Computed values

* Sr2Ni3CuSb4 [P-4m2]: r²SCAN nearest neighbours (Ni–Sb) 2.56 Å, nearest neighbours (Cu–Sb) 2.63 Å, nearest neighbours (Sr–Ni) 3.37 Å
* Pt3AuBi8 [R-3]: r2SCAN+rVV10 formation energy -0.2 eV/atom
* Bi3Zr4 [I-43d]: r²SCAN mean Bader charge (Zr) 1.08 e, mean Bader charge (Bi) -1.44 e
* Cl6MgMo [R-3]: r²SCAN lowest optical phonon at the zone centre (negative if imaginary) 102.0 cm⁻¹
* HfLa2O5 [Pnma], electrons in the conduction band: HSE06+SOC Seebeck coefficient at 600 K (doping 1e+18 per cm³) -506 μV/K, Seebeck coefficient at 600 K (doping 1e+19 per cm³) -310 μV/K, Seebeck coefficient at 600 K (doping 1e+20 per cm³) -141 μV/K, Seebeck coefficient at 600 K (doping 1e+21 per cm³) -70 μV/K
* β-Ga2O3 [C2/m], F on O's site next to S on O's site: HSE06 binding energy (positive if they attract) (F_O(+1) + S_O(+2) → F_O–S_O(+3)) -0.50 eV, binding energy (positive if they attract) (F_O(+1) + S_O(0) → F_O–S_O(+1)) 0.11 eV
* Se3SrZr [Pnma]: r2SCAN+rVV10 highest phonon frequency 276 cm-1, highest longitudinal phonon frequency at gamma 276 cm-1, mean phonon frequency 133 cm-1, Debye temperature of the mean phonon frequency 255 K, widest phonon gap 0 cm-1, zero point energy 24.8 meV/atom
* Ge2Pt [Fm-3m]: r²SCAN density 10.39 g/cm³, mean distance to the nearest neighbour 2.605 Å, lattice constant a 6.015 Å, mean distance from the Ge site to its 4 nearest neighbours 2.605 Å
* beta-pyrochlore KO6Os2: r²SCAN reflectance (450 nm) 23 %, reflectance (550 nm) 23 %, reflectance (633 nm) 54 %, reflectance (650 nm) 61 %
* As2Ca3 [P-3m1], (10-11) face, top layer Ca, then As, from the bulk band edges: HSE06 surface electron affinity 1.4 eV
* LiAuP2 [Cc]: r²SCAN electron effective mass 0.38 m_e
* SrBiGaS4 [P21/m]: r2SCAN+rVV10 shifted to the HSE06 gap theoretical onset above band gap 0.20 eV, onset of direct absorption at 10 per μm 2.93 eV, direct absorption at 589 nm 0.00 per μm, efficiency of an ideal solar cell 0.5 μm thick by direct absorption 9.3 %
* TaPt2 [Cmcm], (001) surface, ending in TaPt2 over TaPt2: r²SCAN outer atoms move out from slab middle (Ta) -0.08 Å, outer atoms move out from slab middle (Pt) -0.05 Å
* InLiO8Rh4 [F-43m]: r²SCAN (remark: signs depend on the cell's orientation) electrons' part of the Pockels coefficient (r41) -1.29 pm/V
* La3Cd [Pm-3m]: r²SCAN Drude plasma energy (mean over directions) 4.215 eV, resistivity times mean free path, ρλ (mean over directions) 13.01 10⁻¹⁶ Ω m²
* Cl6MgMnPb [P-31c]: r2SCAN+U+rVV10 electron density of states mass 2.1 m_e, effective density of conduction states at 300 K 7.6e+19 per cm³, distance to the next conduction band of its spin 0.08 eV, hole mass 2.5 m_e, hole density of states mass 3.2 m_e, effective density of valence states at 300 K 1.4e+20 per cm³
* BLuN2 [P21]: r²SCAN density 7.93 g/cm³, energy above competing phases 148 meV/atom, cohesive energy 6.60 eV/atom
* Mg2SnGeP4 [I-4], Mg 2p core level, reference: magnesium, in space group 194: r²SCAN binding energy from the valence band top 49.05 eV, binding energy shift -0.45 eV, initial state part of the shift -1.38 eV, screening part of the shift 0.92 eV
* Ba3P4Si2 [C2/c]: r2SCAN+SOC (remark: The undoped crystal's own electrons and holes change the coefficient by 10 μV/K or more up to 10¹⁹ per cm³ at 900 K, and the second set's often at heavier doping and lower temperature too. Those values, of which some even have their sign reversed, hang on the gap, and on giving electrons and holes the same relaxation time. r2SCAN usually makes a gap too narrow. HSE06 gives these bands a gap of 1.24 eV) undoped carriers of each sign (600 K) 2e+16 per cm³, undoped carriers of each sign (900 K) 7e+17 per cm³
* Ba2Sr2Se3Te [I4/mmm]: r²SCAN hole mass (harmonic mean over directions) 0.461 m_e
* B12NaSr [Fm-3m]: r2SCAN, from the optical spectrum plasma energy of the free electrons 3.88 eV
* Al4MnSe8Zn [C2]: r2SCAN and HSE06 elastic constant (C11) 75.8 GPa, elastic constant (C12) 34.2 GPa, elastic constant (C13) 13.0 GPa, elastic constant (C22) 64.7 GPa, elastic constant (C23) 34.2 GPa, elastic constant (C33) 75.9 GPa
* PtSc2Si2 [P4/mbm]: HSE06 theoretical band gap 0.0 eV
* Br3Ca2I [P-3m1]: r2SCAN+rVV10 energy above hull 7 meV/atom, cohesive energy 3.90 eV/atom, density 3.57 g/cm³, formation energy with spin-orbit coupling -2.171 eV/atom